Within r2SCAN, Ga2Pt3Sc [P63/mmc, #194] is found to have an electronic density of states at the Fermi level N(EF) of 0.29 per eV per atom. Within r2SCAN+U, CoLa5O16Re3 [P-1, #2] is found to have an energy above the ground-state hull of 12 meV/atom, a crystallographic density Dx of 8.05 g/cm^3 and a heat of formation with spin-orbit effects included of -2.865 eV per atom. tetragonal double perovskite CdO6Sr2W [I4/m, #87] was studied in r2SCAN, where its Vzz(Sr) equals -8.50 ×10²¹ V/m², its asymmetry parameter of the electric field gradient at Sr equals 0.00, its Sr quadrupolar coupling magnitude equals 62.7 MHz, its highest-frequency Sr NQR line equals 10.4 MHz, its Vzz(Cd) equals -0.39 ×10²¹ V/m² and its asymmetry parameter of the electric field gradient at Cd equals 0.00. Within r2SCAN+rVV10, ordered Ba3PBr1.5Cl0.5 [C2/m, #12] is found to have a Ba 5d partial density of states at the Fermi level per eV per Ba atom of 0.63, a P 3p partial density of states at the Fermi level per eV per P atom of 0.053, a Br 4p partial density of states at the Fermi level per eV per Br atom of 0.027 and a Cl 3p partial density of states at the Fermi level per eV per Cl atom of 0.019. Within r2SCAN+rVV10 with HSE06 band edges, a Nb3Sn(110)/GdAlO3(001) Schottky contact (remark: this method failed a lab check: a barrier's change between two metals on one substrate; 4f levels left out) is found to have an n-SBH of 2.64 eV and a p-SBH of 4.19 eV. Within r2SCAN+rVV10, BeSb2Si2 [C2/c, #15] is found to have a crystallographic density Dx of 4.40 g/cm^3, an E_compound − E_competing phases of 50 meV/atom and a cohesion energy of 3.77 eV per atom. Within PBEsol, neutral antisite Ni on the In sublattice in InLiNiZr [F-43m, #216] (32-atom cell, from the pure elements) (remark: doubtful) is found to have a defect formation enthalpy ΔHf of 2.63 eV. Within r2SCAN, MgNbO6V [P42nm, #102] is found to have a nearest-neighbour bond length d(V–O) of 1.82 Å, a nearest-neighbour bond length d(Nb–O) of 1.93 Å and a nearest-neighbour bond length d(Mg–O) of 2.04 Å. AgFSeSr [P4/nmm, #129] was studied in r2SCAN, where its u_rms of F along c at 298 K equals 0.109 Å and its r.m.s. amplitude of thermal vibration of F transverse to the c-axis at T = 298 K equals 0.102 Å. Within rMS-RPBEl, BGa2P3 [Imm2, #44] is found to have an E_f of -0.29 eV per atom. N on Se's site in Y3CuGeSe7 [P63] (site 6c at 0.09 0.57 0.75) was studied in r2SCAN with HSE06 band edges (remark: further charges may be stable), where its (0/−1) level relative to the valence band maximum equals 0.30 eV and its (0/−1) level's depth below the conduction band minimum equals 1.76 eV. Within r2SCAN+U+rVV10, Cl6CrK2Rb [P21/c, #14] is found to have a total magnetic moment per atom of 0.30 μB/atom. MoTeSe/W0.25Mo0.75Se2 bilayer was studied in r2SCAN+rVV10 with HSE06 band edges (remark: this method failed a lab check: barrier for holes), where its valence band offset Ev(Mo0.75W0.25Se2) − Ev(MoTeSe) equals 0.223 eV. Within r2SCAN+rVV10, Cs2PbNb6Cl18 [R-3] is found to have an energy above the ground-state hull of 0.0 meV/atom, a cohesion energy of 4.30 eV per atom, a crystallographic density Dx of 4.11 g/cm^3 and a heat of formation with spin-orbit effects included of -1.739 eV per atom. Within r2SCAN, the (311) surface of Lu2ZnO4 [C2/m] (ending in 2 Lu over ZnO4) is found to have a surface energy γ of 1.06 J/m2. Within r2SCAN with HSE06 band edges, substitutional N on the O site in Pb2(SO4)F2 (lead fluoride sulfate) [C2/c, #15] (site 8f at 0.09 0.36 0.29, in the growth that favours it most) is found to have an E_form at the VBM (q = +1) of 2.94 eV, an E_form at the VBM (q = 0) of 3.61 eV and an E_form at the VBM (q = -1) of 4.93 eV.